{"formula": "Br3 Cl1 O1 Rb1 V1", "sg": "P1", "xc": "DFT-PBEsol", "remark": "doubtful", "static dielectric constant ε_0": 8}
{"formula": "LaAuO3", "sg": "Pbcm", "xc": "DFT-r2SCAN", "static dielectric constant ε_0": 14}
{"formula": "As2 Ca1 Fe1 O10 Zn1", "sg": "P1̄", "xc": "r2SCAN+U and HSE06", "static dielectric constant ε_0": 13}
{"formula": "Bi1 H1 O6 Se2", "sg": "Cc", "xc": "r2SCAN and r2SCAN+rVV10", "static dielectric constant ε_0": 14}
{"formula": "Cs1 Cu1 S1", "sg": "Cmcm", "xc": "DFT-PBEsol", "static dielectric constant ε_0": 6}
{"formula": "In1 Li1 Mo3 O8", "sg": "P3m1", "xc": "r2SCAN+U", "static dielectric constant ε_0": 13}
{"formula": "I4 Na2 Pb1", "sg": "Cmmm", "xc": "DFT-PBEsol", "static dielectric constant ε_0": 10}